Computed values

| Crystal | Space group | Theory | Remark | Result |
|---|---|---|---|---|
| MoWN4 | Pmm2, orthorhombic | B1WC | - | unit cell volume (6 atoms) 55.65 Å³; volume per atom 9.275 Å³ |
| ScIr3C | Pm-3m | DFT (r2SCAN) | - | unit cell volume 69.35 Å³; number of formula units Z 1 |
| Na2GaAlO4 | Pc, monoclinic | r²SCAN+rVV10 | - | unit cell volume 200.6 Å³; number of formula units Z 2 |
| MnFeCo6 | Pmmm, orthorhombic | DFT (r2SCAN) | doubtful | unit cell volume (8 atoms) 90.76 Å³; volume per atom 11.34 Å³ |
| NiAl4 | I4/mmm | MACE-MPA-0 (machine-learned potential) | - | unit cell volume 147.2 Å³; number of formula units Z 2; volume per atom 14.72 Å³ |
| L12 NbZn3 | - | DFT-PBE | - | unit cell volume (4 atoms) 61.40 Å³; volume per atom 15.35 Å³ |
| PdAgCu | P3m1 | DFT (LDA) | - | unit cell volume (Z = 1) 41.39 Å³; volume per atom 13.80 Å³ |
| alpha-Sr2V2O7 | P-1 | PBE0 | - | unit cell volume 650.8 Å³; number of formula units Z 4 |
| AgCrTe2 | R3m | PET-OMat-S (machine-learned potential) | - | unit cell volume (hexagonal axes, Z = 3) 317.4 Å³ |
| Al2Te5 | C2/m, monoclinic | r²SCAN+D3(BJ) | - | unit cell volume 455.1 Å³; number of atoms in the cell 14 |
| Gd2Re2O7Br2 | C2/m, monoclinic | PBE+U | - | unit cell volume 379.9 Å³; number of atoms in the cell 26; volume per atom 14.61 Å³ |
| DyPt2In | P6_3/mmc, hexagonal | DFT-PBE | - | unit cell volume (Z = 2) 164.5 Å³ |
| V2O4(OH) | C2/m, monoclinic | r²SCAN+U | - | unit cell volume (Z = 4) 374.4 Å³; volume per atom 11.70 Å³ |
| CdHg2Te3 | P-3m1, trigonal | DFT-PBEsol | - | unit cell volume 162.4 Å³; number of atoms in the cell 6; volume per atom 27.07 Å³ |
| Mg3Te2Se | Immm | hybrid DFT (HSE06) | - | unit cell volume 290.1 Å³; number of formula units Z 2 |
| ZnGa2Se4 (zinc gallium selenide) | Ama2, orthorhombic | DFT-PBEsol | - | unit cell volume (Z = 4) 658.7 Å³ |